DFT results

| crystal | space group | theory | remark | result |
|---|---|---|---|---|
| triclinic ordered Na0.5Li0.5AsS2 | #1 | r²SCAN | - | conventional cell volume 174.1 Å³; number of atoms in the cell 8 |
| monoclinic lithium ruthenate | #12 | PBEsol | - | volume of the conventional unit cell (24 atoms) 202.6 Å³ |
| orthorhombic TlAgTe | #62 | r²SCAN | - | cell volume (Z = 4) 341.9 Å³ |
| tetragonal La2Mn3RhP4 | #115 | r²SCAN | - | unit cell volume 182.7 Å³; number of formula units Z 1 |
| monoclinic SrLaAgS3 | #12 | PBEsol | - | unit-cell volume 578.4 Å³; number of atoms in the cell 24 |
| trigonal Pt5In4Al2 | #156 | r²SCAN | - | volume of the conventional unit cell (Z = 1) 194.9 Å³; volume per atom 17.72 Å³ |
| rhombohedral Fe3Co2 | #166 | r²SCAN | - | conventional cell volume (hexagonal axes, Z = 3) 171.9 Å³ |
| tetragonal Sr2NiIrO6 | #87 | r²SCAN | - | volume of the unit cell (Z = 2) 241.4 Å³; volume per atom 12.07 Å³ |
| tetragonal CaAgCoAs2 | #119 | SevenNet-l3i5 (machine-learned potential) | not the ground state | volume of the unit cell (10 atoms) 191.3 Å³ |
| Lu2AsSb | R-3m | r²SCAN | - | volume of the conventional unit cell (hexagonal axes) 305.5 Å³; number of atoms in the cell 12 |
| Zr2NbB4 | Immm | r²SCAN | - | cell volume (14 atoms) 161.9 Å³ |
| hexagonal BaHgSi | #194 | rMS-RPBEl | - | volume of the conventional unit cell (Z = 2) 179.4 Å³ |
| L10 FePt | P4/mmm | PBEsol | - | conventional cell volume 26.79 Å³; number of formula units Z 1 |
| CdBe4S5 | I-4m2 | PBE | - | cell volume V (Z = 2) 328.0 Å³ |
| orthorhombic Y2AgGe6 | #38 | SevenNet-l3i5 (machine-learned potential) | - | unit cell volume 378.8 Å³; number of formula units Z 2; volume per atom 21.05 Å³ |
| orthorhombic ordered Ba0.5Ca0.5LiZn | #38 | PBE | - | unit cell volume (24 atoms) 609.1 Å³ |